First-principles data

Nb2S9 (space group P-1, no. 2) / HSE06 / calculated lowest direct bandgap 2.07 eV
NaS2 (space group I-42d, no. 122), bromine incorporated on the sulfur sublattice (Br_S), lattice site 16e (0.03, 0.25, 0.3), growth environment where the defect forms most readily / r²SCAN with HSE06 band edges / defect formation energy with EF halfway between the VBM and CBM 0.65 eV